According to r²SCAN, SnSi2 (I4_1/amd, #141) ((110) in-plane biaxial strain of +0.8%) has a calculated E_gap of 0.22 eV.
At the DFT-LDA level, Au2CuAgIn4Te8 (Amm2, #38) ((001) in-plane biaxial strain of +2%) shows a calculated E_gap of 0.00 eV.
At the HSE level, Sr2AsI (R-3m) shows a calculated E_gap of 2.21 eV.
At the HSE level, AgIn3As2Te2 (P-4m2, #115) shows a calculated E_gap of 0.42 eV.
At the HSE level, BaRhSiN (P4/nmm, #129) shows a calculated E_gap of 0.00 eV.
According to HSE, Ca2Pt8Si (Amm2, #38) has a calculated E_gap of 0.00 eV.
At the optB88-vdW level, Ca2CdPSb (Cmc2_1, #36) shows a calculated E_gap of 0.75 eV.
At the HSE level, PHF4 (Fmm2) shows a calculated E_gap of 9.33 eV.